crystal  space group  theory  remark  result
tetragonal hafnium germanate  P-421m, tetragonal  PBE+U  -  conventional cell volume (12 atoms) 135.6 Å³; volume per atom 11.30 Å³
monoclinic Fe4Ga11Ge  P2/m, monoclinic  r²SCAN  -  conventional cell volume 249.4 Å³; number of atoms in the cell 16
CrB-type zirconium monosilicide  -  r2SCAN-L  -  conventional cell volume (Z = 4) 140.7 Å³
Hf4PdPtNi2Si4  Pm  GGA-PBEsol  -  conventional cell volume (Z = 1) 203.7 Å³; volume per atom 16.97 Å³
monoclinic ordered InTe0.25Se0.25S0.5  Cm, monoclinic  HSE06+D3(BJ)  -  conventional cell volume (16 atoms) 457.6 Å³
cubic TlCaF3  Pm-3m, cubic  r²SCAN  doubtful: two programs disagree under PBEsol  conventional cell volume (5 atoms) 88.22 Å³
La2Tl5Sn3  Cmmm  r²SCAN  -  conventional cell volume (20 atoms) 575.0 Å³
HfZrC  Pmn21  GGA-PBEsol  -  conventional cell volume 98.13 Å³; number of formula units Z 2
trigonal Bi4GeTe7  P-3m1, trigonal  r2SCAN+rVV10  -  conventional cell volume (12 atoms) 402.4 Å³
GaAlAs2  P3m1  GGA-PBEsol  -  conventional cell volume 91.96 Å³; number of formula units Z 1; volume per atom 22.99 Å³
monoclinic ZrTaWMo  Pm, monoclinic  GGA-PBEsol  -  conventional cell volume (4 atoms) 68.79 Å³; volume per atom 17.20 Å³
Lu6Ir2Al  Immm  r²SCAN  -  conventional cell volume 848.9 Å³; number of atoms in the cell 36
tetragonal lanthanum chromate(V)  I41/amd, tetragonal  r2SCAN+U  -  conventional cell volume (Z = 4) 359.8 Å³; volume per atom 14.99 Å³
monoclinic copper(II) hexafluorozirconate  C2/m, monoclinic  SevenNet-0 (machine-learned potential)  -  conventional cell volume 268.1 Å³; number of atoms in the cell 16; volume per atom 16.76 Å³
rhombohedral Ti3CrC4  R-3m, rhombohedral  GGA-PBEsol  -  conventional cell volume (hexagonal axes) 225.8 Å³; number of atoms in the cell 24
Rh2Ge3  C2/m  r²SCAN  -  conventional cell volume (20 atoms) 323.6 Å³; volume per atom 16.18 Å³
cubic Li2AuSb  F-43m, cubic  MACE-MPA-0 (machine-learned potential)  -  conventional cell volume (Z = 4) 287.5 Å³
Mg4Hg3S6Se  R3m  GGA-PBEsol  -  conventional cell volume (hexagonal axes) 1019 Å³; number of formula units Z 3
tetragonal EuMg3SiN4  I41/a, tetragonal  r²SCAN  -  conventional cell volume (Z = 16) 1787 Å³; volume per atom 12.41 Å³
Li2BiNbO6  R-3  MACE-MPA-0+D3(BJ) (machine-learned potential)  -  conventional cell volume (hexagonal axes) 348.3 Å³; number of atoms in the cell 30
monoclinic SnMgO2  Pm, monoclinic  MACE-MPA-0 (machine-learned potential)  -  conventional cell volume 201.6 Å³; number of atoms in the cell 12; volume per atom 16.80 Å³
orthorhombic Zr6Cr3Ir2Pt  Cmmm, orthorhombic  PET-OMat-S (machine-learned potential)  -  conventional cell volume 422.3 Å³; number of atoms in the cell 24
trigonal ordered InAs0.5Sb0.5  P3m1, trigonal  GGA-PBEsol  -  conventional cell volume (4 atoms) 125.6 Å³
Co2IrPd6Pt  P4/mmm  r²SCAN  -  conventional cell volume (20 atoms) 284.6 Å³; volume per atom 14.23 Å³